Q: What does r2SCAN give for Pr2Tl (Pmmn)?
A: The pressure coefficient of the highest-frequency mode is 4.5 cm-1/GPa, the −∂ln ν/∂ln V for the topmost phonon mode is 1.70, the min. Grüneisen γ (modes ≥ 50 cm-1) is 0.2 and the B_0 is 47 GPa.

Task: estimate the r2SCAN+rVV10 result for ordered Mg0.5Hg0.5Te (No. 160).
Answer: pressure coefficient of the highest-frequency mode 10.6 cm-1/GPa, −∂ln ν/∂ln V for the topmost phonon mode 1.73, min. Grüneisen γ (modes ≥ 50 cm-1) 1.2 and B_0 41 GPa

Q: What does r2SCAN give for Sr2CuInO3S (No. 129)?
A: The pressure coefficient of the highest-frequency mode is 10.6 cm-1/GPa, the −∂ln ν/∂ln V for the topmost phonon mode is 1.49, the min. Grüneisen γ (modes ≥ 50 cm-1) is 0.21 and the B_0 is 92 GPa.

Q: What does r2SCAN give for ordered ZnSe0.5S0.5 (No. 115)?
A: The pressure coefficient of the highest-frequency mode is 5.7 cm-1/GPa, the −∂ln ν/∂ln V for the topmost phonon mode is 1.43, the min. Grüneisen γ (modes ≥ 50 cm-1) is -0.8 and the B_0 is 71 GPa.